Be2TeSe (I-42d), electrons / r2SCAN + SOC / S (600 K, doping 1e+18 cm⁻³): -567 μV/K / S (600 K, doping 1e+19 cm⁻³): -370 μV/K / S (600 K, doping 1e+20 cm⁻³): -183 μV/K / S (600 K, doping 1e+21 cm⁻³): -54 μV/K
KLi6BiO6 (R-3m), holes in the valence band / r2SCAN + SOC / S (600 K, doping 1e+18 cm⁻³): 808 μV/K / S (600 K, doping 1e+19 cm⁻³): 610 μV/K / S (600 K, doping 1e+20 cm⁻³): 412 μV/K / S (600 K, doping 1e+21 cm⁻³): 215 μV/K
half-Heusler MgCuBi, electrons in the conduction band / r2SCAN + SOC (remark: The undoped crystal's own electrons and holes change the coefficient by 10 μV/K or more up to 10²¹ per cm³ at 300 K, up to 10²¹ at 600 K and up to 10²¹ at 900 K, and the second set's often at heavier doping and lower temperature too. Those values hang on the overlap, and on giving electrons and holes the same relaxation time. r2SCAN can close a real gap. HSE06 gives these bands no gap) / S (600 K, doping 1e+18 cm⁻³): -7 μV/K / S (600 K, doping 1e+19 cm⁻³): -7 μV/K / S (600 K, doping 1e+20 cm⁻³): -7 μV/K / S (600 K, doping 1e+21 cm⁻³): -12 μV/K
Cd2P2O7 (P-1), electrons in the conduction band / HSE06 + SOC / S (600 K, doping 1e+18 cm⁻³): -477 μV/K / S (600 K, doping 1e+19 cm⁻³): -282 μV/K / S (600 K, doping 1e+20 cm⁻³): -112 μV/K